DFT results

Calculations on SrAgVTe3 in P21/m with r2SCAN+rVV10 yield a site-resolved magnetic moment (V) of 2.28 μ_B. With r2SCAN+rVV10, we obtain for SbPoCl in P6_3mc an electron eff. mass (ab plane) of 0.11 m0 and an electron effective mass along [001] of 0.20 m0.